Calculated properties

compound & symmetry & theory & calculated band gap [eV] \\
\hline
K3Cu3As2 & #166 & DFT-HSE06 & 2.06 \\